* LiSrP (P6_3/mmc, hexagonal): DFT (PBE) unit cell volume 133.8 Å³, number of atoms in the cell 6
* U4Ir4TlIn (P4/m): r2SCAN meta-GGA (remark: doubtful) unit cell volume 213.2 Å³, number of formula units Z 1
* indium phosphide (InP): DFT (PBEsol) unit cell volume 202.3 Å³, number of formula units Z 4, volume per atom 25.29 Å³
* manganese(II) bromide (MnBr2) (R3m, rhombohedral): r2SCAN+U unit cell volume (hexagonal axes, 36 atoms) 1022 Å³, volume per atom 28.40 Å³
* CuAsSe2 (Cmc2_1, orthorhombic): r2SCAN+rVV10 unit cell volume 370.1 Å³, number of formula units Z 4
* Hg2P2Se5S (Cc): r2SCAN+rVV10 unit cell volume 1003 Å³, number of atoms in the cell 40, volume per atom 25.08 Å³
* Sc4Ru2ZnGa (R-3m, rhombohedral): PET-MAD-S 1.6 (machine-learned potential) unit cell volume (hexagonal axes, 24 atoms) 415.2 Å³
* Cs3NaSe (Pm-3m, cubic): PET-MAD-S 1.6 (machine-learned potential) unit cell volume (5 atoms) 353.4 Å³, volume per atom 70.68 Å³
* Li5NiCuSi2 (P3m1, trigonal): DFT (PBEsol) unit cell volume 113.3 Å³, number of formula units Z 1
* CaLaPd4Si4 (P4/mmm): r2SCAN meta-GGA unit cell volume 178.6 Å³, number of atoms in the cell 10, volume per atom 17.86 Å³
* Li2HgSiS2Se2 (C2, monoclinic): PET-OMAD-S+D3(BJ) (machine-learned potential) unit cell volume 331.9 Å³, number of formula units Z 2
* cupric oxide (CuO) (P4_2/mmc, tetragonal): DFT (PBEsol) unit cell volume (4 atoms) 42.66 Å³
* GaAlSb2 (P3m1, trigonal): r2SCAN+SOC unit cell volume 349.7 Å³, number of formula units Z 3
* MgZnO2 (P3m1): DFT (PBEsol) unit cell volume (4 atoms) 47.43 Å³, volume per atom 11.86 Å³
* TiIn3O6 (R3, rhombohedral): vdW-DF-cx unit cell volume (hexagonal axes, Z = 3) 377.1 Å³
* Mg2HgIn2Ga (Pm): DFT-LDA unit cell volume (12 atoms) 249.4 Å³
* Cr8Sn (I4/mmm, tetragonal): DFT (PBEsol) unit cell volume (Z = 2) 218.4 Å³
* LaIrO5 (P-1, triclinic): r2SCAN meta-GGA unit cell volume (Z = 2) 206.4 Å³, volume per atom 14.74 Å³
* Ru2Ni3Si10 (Immm, orthorhombic): DFT-LDA unit cell volume 405.6 Å³, number of formula units Z 2
* Ti2Ru3Al (P4/mmm): HSE06 hybrid DFT unit cell volume (Z = 1) 83.18 Å³
* Cu2PI (P-6m2, hexagonal): DFT-LDA unit cell volume (12 atoms) 253.1 Å³, volume per atom 21.09 Å³
* Y2SiSe (P4/mmm, tetragonal): r2SCAN meta-GGA unit cell volume 97.98 Å³, number of atoms in the cell 4
* Ta5W (P-3m1, trigonal): DFT-LDA unit cell volume 100.3 Å³, number of atoms in the cell 6
* BaSrIn (F-43m): AM05 unit cell volume 549.9 Å³, number of atoms in the cell 12